Computed values

Ga2(SeO3)3 [P63/m] / r²SCAN / heat capacity at constant volume (50 K) 43 J/(mol K) / heat capacity at constant volume (100 K) 108 J/(mol K) / heat capacity at constant volume (200 K) 202 J/(mol K) / heat capacity at constant volume (298 K) 258 J/(mol K) / heat capacity at constant volume (600 K) 319 J/(mol K) / heat capacity at constant volume (1000 K) 337 J/(mol K)
HfTaCr4 [F-43m, No. 216] / r²SCAN / E_above_hull 66 meV atom⁻¹ / atomization energy per atom 4.65 eV atom⁻¹ / Fermi-level density of states 0.52 per eV per atom / band-structure Sommerfeld coefficient γ_band 7.38 mJ/(mol K²) / volumetric mass density 11.13 g/cc / ΔHf (incl. SOC) 0.059 eV atom⁻¹
Sc2Ta3Ir5 [P21/m, No. 11] / PET-MAD, harmonic, on a structure that the potential relaxed and DFT didn't / ω_upper/ω_lower of the lowest phonon gap (MLIP, 1 if none) 1 / vibrational zero-point energy calculated with a machine learning force field 26.9 meV atom⁻¹ / vibrational entropy at 298 K by a learned potential 370 J/(mol K)
IrMn [P4/mmm, No. 123] / PBEsol+DMFT / Sommerfeld constant 22.32 mJ/(mol K²)
Zr2PSe2 [R-3m, No. 166] / r²SCAN+rVV10 / E_above_hull 5 meV atom⁻¹ / atomization energy per atom 5.75 eV atom⁻¹ / Fermi-level density of states 0.30 per eV per atom / band-structure Sommerfeld coefficient γ_band 3.55 mJ/(mol K²) / volumetric mass density 5.50 g/cc
B2 LuMg / r²SCAN / E_above_hull 0.0 meV atom⁻¹ / atomization energy per atom 3.07 eV atom⁻¹ / Fermi-level density of states 1.00 per eV per atom / band-structure Sommerfeld coefficient γ_band 4.74 mJ/(mol K²) / volumetric mass density 6.44 g/cc
TaNb2CN2 [Cm, No. 8] / PBEsol+DMFT / Sommerfeld constant 6.348 mJ/(mol K²)
ThCr2Si2-type SrCo2Si2 [I4/mmm, No. 139] / r²SCAN / S_vib at 50 K 8.0 J/(mol K) / S_vib at 100 K 33.0 J/(mol K) / S_vib at 200 K 85.5 J/(mol K) / S_vib at 298 K 126.5 J/(mol K) / S_vib at 600 K 207.5 J/(mol K) / S_vib at 1000 K 269.5 J/(mol K)